* rhenium arsenide ReAs₄ [No. 2]: DFT-r2SCAN bulk elastic modulus 123 GPa